{"formula": "Ti2FeRh", "sg": "P4/mmm", "xc": "r²SCAN", "real part of the dielectric function at 633 nm": -0.45, "imaginary dielectric function ε_2(633 nm)": 24}
{"formula": "WRh2", "sg": "Pnma", "xc": "r²SCAN", "real part of the dielectric function at 633 nm": 9.6, "imaginary dielectric function ε_2(633 nm)": 40}
{"formula": "PdAg2Au6", "sg": "C2/m", "xc": "r²SCAN", "real part of the dielectric function at 633 nm": -8.9, "imaginary dielectric function ε_2(633 nm)": 11}
{"formula": "FrPtP", "sg": "P21/c", "xc": "r2SCAN+rVV10", "real part of the dielectric function at 633 nm": 3.7, "imaginary dielectric function ε_2(633 nm)": 8.9}
{"formula": "Ti2NbRh", "sg": "P4/mmm", "xc": "r²SCAN", "real part of the dielectric function at 633 nm": -4.6, "imaginary dielectric function ε_2(633 nm)": 22}
{"formula": "Nb6CoAs2", "sg": "P-62m", "xc": "r²SCAN", "real part of the dielectric function at 633 nm": 1.3, "imaginary dielectric function ε_2(633 nm)": 26}
{"formula": "Ag7In2Sn2", "sg": "C2/m", "xc": "r²SCAN", "real part of the dielectric function at 633 nm": -19, "imaginary dielectric function ε_2(633 nm)": 20}
{"formula": "YGa6Al5", "sg": "Cmmm", "xc": "r²SCAN", "real part of the dielectric function at 633 nm": -40, "imaginary dielectric function ε_2(633 nm)": 36}
{"formula": "CaNi4As2", "sg": "R-3m", "xc": "r²SCAN", "real part of the dielectric function at 633 nm": -4.5, "imaginary dielectric function ε_2(633 nm)": 14}
{"formula": "Bi3Te", "sg": "Pmm2", "xc": "r2SCAN+rVV10", "real part of the dielectric function at 633 nm": -31, "imaginary dielectric function ε_2(633 nm)": 11}
{"formula": "TiVMoCo", "sg": "F-43m", "xc": "r²SCAN", "real part of the dielectric function at 633 nm": -0.16, "imaginary dielectric function ε_2(633 nm)": 52}
{"formula": "La2NiPdCu", "sg": "P21/m", "xc": "r²SCAN", "real part of the dielectric function at 633 nm": -0.13, "imaginary dielectric function ε_2(633 nm)": 18}
{"formula": "Sc3Pd4Cd", "sg": "R-3m", "xc": "r²SCAN", "real part of the dielectric function at 633 nm": -3.6, "imaginary dielectric function ε_2(633 nm)": 6.0}
{"formula": "Nb2Pd9Zn", "sg": "P4/mmm", "xc": "r²SCAN", "real part of the dielectric function at 633 nm": 5.9, "imaginary dielectric function ε_2(633 nm)": 43}
{"formula": "Ba4CaZn5", "sg": "P4/mmm", "xc": "r²SCAN", "real part of the dielectric function at 633 nm": -4.7, "imaginary dielectric function ε_2(633 nm)": 11}
{"formula": "Sr3Pt8In", "sg": "R3m", "xc": "r²SCAN", "real part of the dielectric function at 633 nm": -2.3, "imaginary dielectric function ε_2(633 nm)": 23}
{"formula": "Sr2MgAl3", "sg": "R-3m", "xc": "r²SCAN", "real part of the dielectric function at 633 nm": -8.1, "imaginary dielectric function ε_2(633 nm)": 16}
{"formula": "HfRhAuZn", "sg": "I-4m2", "xc": "r²SCAN", "real part of the dielectric function at 633 nm": 6.8, "imaginary dielectric function ε_2(633 nm)": 27}
{"formula": "Pd2CuAu4", "sg": "C2/m", "xc": "r²SCAN", "real part of the dielectric function at 633 nm": -7.6, "imaginary dielectric function ε_2(633 nm)": 15}
{"formula": "La2Cu2Zn", "sg": "Cmmm", "xc": "r²SCAN", "real part of the dielectric function at 633 nm": -11, "imaginary dielectric function ε_2(633 nm)": 15}
{"formula": "Y5GaAl4", "sg": "P4/mmm", "xc": "r²SCAN", "real part of the dielectric function at 633 nm": -1.7, "imaginary dielectric function ε_2(633 nm)": 32}
{"formula": "Rh5PdIn6", "sg": "Cmmm", "xc": "r²SCAN", "real part of the dielectric function at 633 nm": -0.94, "imaginary dielectric function ε_2(633 nm)": 14}
{"formula": "SrAg3Si", "sg": "P4/nmm", "xc": "r²SCAN", "real part of the dielectric function at 633 nm": -3.3, "imaginary dielectric function ε_2(633 nm)": 20}
{"formula": "Ni5SnS2", "sg": "I4/mmm", "xc": "r2SCAN+rVV10", "real part of the dielectric function at 633 nm": -5.6, "imaginary dielectric function ε_2(633 nm)": 21}
{"formula": "Co3Al3Si4", "sg": "Im-3m", "xc": "r²SCAN", "real part of the dielectric function at 633 nm": 4.0, "imaginary dielectric function ε_2(633 nm)": 18}
{"formula": "LaAu2AlGe", "sg": "P4/nmm", "xc": "r²SCAN", "real part of the dielectric function at 633 nm": 1.4, "imaginary dielectric function ε_2(633 nm)": 15}
{"formula": "Mg2RuZn3", "sg": "R-3m", "xc": "r²SCAN", "real part of the dielectric function at 633 nm": 5.7, "imaginary dielectric function ε_2(633 nm)": 16}
{"formula": "Ca3LaIr", "sg": "C2/m", "xc": "r²SCAN", "real part of the dielectric function at 633 nm": -5.0, "imaginary dielectric function ε_2(633 nm)": 8.3}
{"formula": "ScPt9Sn2", "sg": "P4/mmm", "xc": "r²SCAN", "real part of the dielectric function at 633 nm": 21, "imaginary dielectric function ε_2(633 nm)": 35}
{"formula": "MgZrCuZn", "sg": "F-43m", "xc": "r²SCAN", "real part of the dielectric function at 633 nm": -1.9, "imaginary dielectric function ε_2(633 nm)": 16}
{"formula": "Y8PSe3S4", "sg": "R-3m", "xc": "r²SCAN", "real part of the dielectric function at 633 nm": -5.1, "imaginary dielectric function ε_2(633 nm)": 3.9}
{"formula": "Rh2Ga3", "sg": "P-3m1", "xc": "r²SCAN", "real part of the dielectric function at 633 nm": 0.22, "imaginary dielectric function ε_2(633 nm)": 16}